compound	symmetry	system	method	result
Ag2TiI6O18	No. 148	at 300 K	r2SCAN	lattice thermal conductivity κL of an individual 100 nm crystallite along the a axis 1.1 W/m-K; lattice thermal conductivity along the b axis within a single 100 nm grain 1.1 W/m-K; κL along c in a single 100 nm grain 0.81 W/m-K
Li5AgTa2Te8	No. 119	-	r2SCAN	enthalpy of formation -0.71 eV/atom
CsAuPuSe3	No. 63	-	r2SCAN+rVV10	electron density-of-states effective mass 7.6 m0; NC (300 K) 5.2e+20 cm^-3; E(next same-spin CB) − E(lowest CB) 0.00 eV; mh* 1.9 m0; DOS effective mass m*_DOS (holes) 3.0 m0; valence band effective density of states Nv at room temperature 1.3e+20 cm^-3
Mn6Co6Ga3Ge	R3m	(01-12) surface	r2SCAN	surface energy per unit area 2.14 J/m²
SrRuGa3	No. 12	-	r2SCAN	main component Vzz of the EFG tensor at Sr -3.62 ×10²¹ V/m²; quadrupole asymmetry parameter for strontium 0.10; size of the Sr NMR quadrupolar coupling CQ 26.7 MHz; frequency of the uppermost Sr NQR line 4.45 MHz; main component Vzz of the EFG tensor at Ru 1.56 ×10²¹ V/m²; quadrupole asymmetry parameter for ruthenium 0.27
Ga2SiN3	No. 14	-	r2SCAN	magnetic moment per atom 0.00 Bohr magnetons per atom
cobalt sulfarsenide	No. 198	-	r2SCAN	cobalt phonon band centre 262 1/cm; arsenic phonon band centre 214 1/cm; sulfur phonon band centre 327 1/cm
phenacite (beryllium silicate)	-	temperature: 300	r2SCAN	maximum directional lattice thermal conductivity at room temperature from the Boltzmann transport equation with r2SCAN 80.79 W/m-K; r2SCAN-BTE orientationally averaged lattice thermal conductivity at room temperature in the isotopically pure limit 61.31 W/m-K; 4ph scattering rate Γ_4ph normalised by the total rate for heat-carrying modes at room temperature (BTE with r2SCAN force constants) 2.9 %; phonon mean free path at which the normalized cumulative κL reaches 0.5 (BTE with r2SCAN, T = 300 K) 168.2 nm; κph,a (300 K, r2SCAN BTE) 50.81 W/m-K; BTE-calculated b-direction phonon thermal conductivity κph at room temperature in r2SCAN 50.81 W/m-K
La2CuFeO6	No. 148	-	r2SCAN+U	energy above the convex hull 0.0 meV per atom; ρ 6.94 g/cc
P63/mmc K3P(0001) on Pnnm OsAs2(001)	-	-	r2SCAN+rVV10	work of separation 0.84 J/m²; minimum distance across the interface d_min 3.20 angstrom; interface dipole -2.94 eV
tetradymite-type Bi2TeSe2	-	N incorporated on the Se sublattice, in the growth that favours it most	r2SCAN+rVV10 with HSE06 band edges	E_f(q = +3, EF = E_VBM) 2.79 eV; E_f(q = +2, EF = E_VBM) 3.36 eV; E_f(q = +1, EF = E_VBM) 3.46 eV; E_f(q = -1, EF = E_VBM) 3.53 eV
ZrC/H-terminated diamond(110) contact	-	-	r2SCAN	interface energy E_int 0.82 J/m²